Calculated properties

We ran r2SCAN on ordered Mg0.25Hg0.75S (space group P3m1) (strained +4.5% in shear between [1-100] and [0001]) and found that its E_strain is 2.142 meV per atom and its stress in shear is 0.608 GPa.
We ran PET-MAD-S 1.6 (machine-learned potential) on body-centered cubic Nb (+0.75% uniaxial strain parallel to [001]) and found that its E_strain is 0.159 meV per atom and its uniaxial stress σ (positive in tension) is 0.464 GPa.
We ran r2SCAN+SOC on ordered In0.25Al0.75As0.5Sb0.5 (space group R3m) (-3% (0001) biaxial strain) and found that its E_strain is 21.33 meV per atom and its avg. in-plane stress (+ = tension) is -4.314 GPa.
When HgZnS2 (space group Pna21) (+2% biaxial strain in the (001) plane) is calculated with r2SCAN, the E_strain is 6.669 meV per atom and the avg. in-plane stress (+ = tension) is 2.333 GPa.
We ran SevenNet-l3i5 (machine-learned potential) on scotlandite (PbSO3) (strained +1.2% in shear between [010] and [100]) and found that its E_strain is 0.033 meV per atom and its stress in shear is 0.060 GPa.
When Hf3B2N (space group P-3m1) (ε = +2.4% along [0001], all other strain components zero) is calculated with PET-OMat-S (machine-learned potential), the E_strain is 7.194 meV per atom and the uniaxial stress σ (positive in tension) is 7.123 GPa.
When L12 Pt3Al (-0.75% uniaxial strain parallel to [111]) is calculated with MACE-MPA-0 (machine-learned potential), the E_strain is 0.801 meV per atom and the uniaxial stress σ (positive in tension) is -2.271 GPa.
We ran rSCAN on RbKPdBr4 (space group Pmmm) (strained +2.25% in shear between [001] and [100]) and found that its E_strain is 0.379 meV per atom and its stress in shear is 0.151 GPa.
We ran PBEsol on Ag3AsS4 (space group Pmn21) (strained +2.25% in shear between [100] and [010]) and found that its E_strain is 0.460 meV per atom and its stress in shear is 0.302 GPa.
When MoCr2C (space group Cmcm) (-0.75% uniaxial strain parallel to [100]) is calculated with PET-OMat-S (machine-learned potential), the E_strain is 0.500 meV per atom and the uniaxial stress σ (positive in tension) is -2.028 GPa.
When YInGe2O7 (space group C2) ((001) biaxial strain, ε∥ = +2%, ε⊥ = 0) is calculated with r2SCAN, the E_strain is 10.14 meV per atom and the avg. in-plane stress (+ = tension) is 5.836 GPa.
When Au3Ni4In2 (space group C2/m) (+1% (001) biaxial strain) is calculated with PET-OMAD-S (machine-learned potential), the E_strain is 1.979 meV per atom and the avg. in-plane stress (+ = tension) is 2.166 GPa.
We ran EAM (force field) on FePt6Ni (space group P4/mmm) (+4.5% biaxial strain in the (001) plane, other dimensions held) and found that its E_strain is 92.84 meV per atom and its avg. in-plane stress (+ = tension) is 21.18 GPa.
We ran PBEsol on ordered Cd0.25Hg0.75Te (space group Pmn21) ((001) biaxial strain, ε∥ = -2.25%, ε⊥ = 0) and found that its E_strain is 11.31 meV per atom and its avg. in-plane stress (+ = tension) is -2.386 GPa.
We ran HSE06 on Ag5Au2 (space group I4/mmm) (-2% (100) biaxial strain) (remark: doubtful) and found that its E_strain is 8.838 meV per atom.
When InGeTe3 (space group R-3) (-1.5% (0001) biaxial strain) is calculated with rev-vdW-DF2, the E_strain is 3.952 meV per atom and the avg. in-plane stress (+ = tension) is -1.310 GPa.